DFT results

Ca3ZnO4 [P4/mmm, tetragonal] | r2SCAN | electron density-of-states effective mass 0.42 m₀ | conduction band effective density of states Nc at 300 K 6.8e+18 cm⁻³ | energy distance from the lowest conduction band to the next 1.13 eV | effective hole mass 1.5 m₀ | density of states effective mass of holes 6.6 m₀ | effective density of states in the valence band at 300 K 4.3e+20 cm⁻³
RaFeBr4 [I4122, tetragonal] | r2SCAN+U+rVV10 | electron density-of-states effective mass 12 m₀ | conduction band effective density of states Nc at 300 K 9.9e+20 cm⁻³ | energy difference from the first conduction band to the next with the same spin 0.23 eV | effective hole mass 10 m₀ | density of states effective mass of holes 9.1 m₀ | effective density of states in the valence band at 300 K 6.8e+20 cm⁻³
Li2O [P42/mnm] | r2SCAN | crystal density 1.77 g/cm^3 | energy relative to competing phases 73 meV per atom | cohesive energy (E_coh) 3.91 eV per atom; vs observed: Li2O (Fm-3m): density 2010 kg/m³, or 2.01 g/cm³ (298 K, theoretical density), cohesive energy 275.99 kcal/mol (single crystal, 0 K)
Ca2LaNbO6 [Pc], Li on Ca's site, site 2a at 0.23 0.25 0.75 | r2SCAN with HSE06 band edges (remark: further charges may be stable) | transition level (+/-) above Ev 1.07 eV | transition level (+/-) below Ec 4.03 eV
CaZn2O3 [Immm, orthorhombic] | PBEsol | incompressibility 136 GPa
Sr2Au3Ga6 [P-62m, hexagonal], (10-10)-oriented surface, 13.6 Å film | HISS (remark: doubtful: it includes the strain energy of another functional's geometry) | surface energy 0.85 J/m2
Rb2Sc2PaSe6 [C2/m, monoclinic] | r2SCAN+rVV10 | hull distance 0.0 meV per atom | cohesive energy (E_coh) 4.83 eV per atom | crystal density 4.75 g/cm^3 | formation energy E_f calculated with spin–orbit coupling (SOC) -1.812 eV per atom
LiGe2N3 [Cmc21] | r2SCAN (remark: without LO-TO splitting) | highest optical phonon frequency at Γ 880 cm-1